Computed values

With r²SCAN with HSE06 band edges, we obtain for interstitial hydrogen (H_{i}) in orthorhombic CaGaO(BO3) (Ccc2) a transition level ε(−1/+1) measured from the VBM of 4.33 eV and a transition level ε(−1/+1) measured down from the CBM of 1.53 eV.
With DFT (r2SCAN), we obtain for orthorhombic W2IrRh3Al2 (Cmmm) a volume of 13.9 Å^3/atom.